{"formula": "Bi3YO4Cl4", "sg": "Pmm2", "xc": "r²SCAN+rVV10", "⟨q_Bader⟩(Y) [e]": 2.24, "⟨q_Bader⟩(Bi) [e]": 1.94, "⟨q_Bader⟩(O) [e]": -1.28, "⟨q_Bader⟩(Cl) [e]": -0.73}
{"formula": "Ta3La2O8S2", "sg": "Pnnm", "case": "hydrogen at an interstitial site, optimal growth conditions for forming the defect", "xc": "r²SCAN with HSE06 band edges", "formation energy with the Fermi level at midgap [eV]": 1.52}
{"formula": "Ta2BaO6", "sg": "Pbam", "case": "temperature: 300, grain: 20", "xc": "DFT (r2SCAN)", "r2SCAN Boltzmann-transport lattice thermal conductivity κl along the best-conducting direction at 300 K [W m⁻¹ K⁻¹]": 9.10, "isotropic average of the lattice thermal conductivity tensor at 300 K without isotopic disorder (phonon Boltzmann equation, r2SCAN meta-GGA) [W m⁻¹ K⁻¹]": 4.70, "4-phonon to total scattering rate ratio for heat-carrying modes (phonon BTE, r2SCAN, 300 K) [%]": 7.1, "phonon mean free path at 50% cumulative lattice thermal conductivity at 300 K (BTE, r2SCAN) [nm]": 8.4, "lattice contribution to the thermal conductivity along a at 300 K (Boltzmann transport, r2SCAN functional) [W m⁻¹ K⁻¹]": 2.63, "κL along c at 300 K (r2SCAN-BTE) [W m⁻¹ K⁻¹]": 9.10}
{"formula": "glassy 46HfO2·36SiO2·18ZrO2", "xc": "r²SCAN+rVV10", "remark": "a learned potential made the glass", "density [g/cm3]": 6.06}
{"formula": "NbTa2C3", "sg": "Immm", "xc": "DFT (r2SCAN)", "unscreened plasma frequency [eV]": 7.41, "RMS Fermi velocity [×10⁵ m/s]": 8.96, "λ × ρ0 [×10⁻¹⁶ Ω m²]": 8.18, "minimum unscreened plasma frequency [eV]": 6.92, "highest plasma frequency ωp in any direction [eV]": 8.05, "ρ × λ (best axis) [×10⁻¹⁶ Ω m²]": 7.00}
{"formula": "WMn2Ga", "sg": "P4/mmm", "xc": "DFT (r2SCAN)", "remark": "doubtful", "atomic volume [A^3/atom]": 14.3}
{"formula": "FeHgCl2", "sg": "C2/m", "xc": "r²SCAN+U+rVV10", "magnitude of the Fe spin magnetic moment with spin-orbit coupling [μB]": 3.61}
{"formula": "ScAuSr2O6", "sg": "Fm-3m", "xc": "r²SCAN shifted to the HSE06 gap", "direct absorption onset at α = 10 μm⁻¹ [eV]": 3.83, "direct absorption coefficient at 589 nm [per μm]": 0.00, "ideal solar cell efficiency for a 0.5 μm thick absorber with direct absorption only [%]": 1.7}
{"formula": "Y3Ag2Zn9", "sg": "Immm", "case": "(001) surface, ending in 2 Zn over 2 Zn and Y and, on the other side, ending in YAg2Zn over 2 Zn", "xc": "DFT (r2SCAN)", "averaged surface energy E_surf [J m⁻²]": 1.28, "tensile surface stress averaged over both faces and all in-plane directions [N/m]": 0.6}
{"formula": "Ge7C", "sg": "Pm", "xc": "MACE-MPA-0 (machine-learned potential)", "remark": "without LO-TO splitting", "maximum zone-center phonon frequency (no LO-TO splitting) [cm-1]": 488}
{"formula": "TlAcI", "sg": "R-3m", "xc": "r²SCAN+rVV10", "frequency of the highest phonon mode [cm-1]": 128, "DOS-weighted average phonon frequency ωav [cm-1]": 76, "ΘD from the first moment of the phonon DOS [K]": 146, "maximum phonon gap width Δω_max [cm-1]": 0, "zero-point energy [meV/atom]": 14.1, "isochoric specific heat capacity (298 K) [kJ/(kg K)]": 0.132}
{"formula": "fergusonite LuNbO4", "sg": "C2/c", "case": "Lu 4d5/2 core level", "xc": "hybrid DFT (HSE06)", "binding energy with respect to the top of the valence band [eV]": 187.76}